| Formula | Symmetry | Method | Result |
|---|---|---|---|
| CaLa2Ni3Pt6 | #166 | r2SCAN | energy above the convex hull 76 meV per atom; cohesive energy (E_coh) 5.62 eV per atom; DOS(EF) 0.50 per eV per atom; bare Sommerfeld coefficient 14.2 mJ/(mol K²); volumetric mass density 12.93 g/cm³; E_form (SOC) -0.769 eV per atom |
| Mo2AlSi | #99 | r2SCAN | energy above the convex hull 98 meV per atom; cohesive energy (E_coh) 5.17 eV per atom; DOS(EF) 0.35 per eV per atom; bare Sommerfeld coefficient 3.32 mJ/(mol K²); volumetric mass density 7.09 g/cm³ |
| ScZrGa | #69 | r2SCAN | energy above the convex hull 74 meV per atom; cohesive energy (E_coh) 4.65 eV per atom; DOS(EF) 0.89 per eV per atom; bare Sommerfeld coefficient 6.27 mJ/(mol K²); volumetric mass density 5.50 g/cm³ |
| La3AuN | Cmcm | r2SCAN+rVV10 | energy above the convex hull 58 meV per atom; cohesive energy (E_coh) 5.25 eV per atom; DOS(EF) 0.75 per eV per atom; bare Sommerfeld coefficient 8.85 mJ/(mol K²); volumetric mass density 8.17 g/cm³; E_form (SOC) -0.997 eV per atom |
| Y3Ni7B2 | #166 | r2SCAN | energy above the convex hull 9 meV per atom; cohesive energy (E_coh) 5.24 eV per atom; DOS(EF) 0.59 per eV per atom; bare Sommerfeld coefficient 16.6 mJ/(mol K²); volumetric mass density 7.37 g/cm³ |
| Ca5Cu2Cd | #140 | r2SCAN | energy above the convex hull 0.0 meV per atom; cohesive energy (E_coh) 2.58 eV per atom; DOS(EF) 0.65 per eV per atom; bare Sommerfeld coefficient 12.24 mJ/(mol K²); volumetric mass density 3.18 g/cm³ |
| Y9Mg4Ir | #194 | r2SCAN | energy above the convex hull 0.0 meV per atom; cohesive energy (E_coh) 3.90 eV per atom; DOS(EF) 0.75 per eV per atom; bare Sommerfeld coefficient 24.8 mJ/(mol K²); volumetric mass density 4.50 g/cm³; E_form (SOC) -0.253 eV per atom |
| SrRhZn4 | #51 | r2SCAN | energy above the convex hull 50 meV per atom; cohesive energy (E_coh) 2.49 eV per atom; DOS(EF) 0.37 per eV per atom; bare Sommerfeld coefficient 5.16 mJ/(mol K²); volumetric mass density 6.49 g/cm³ |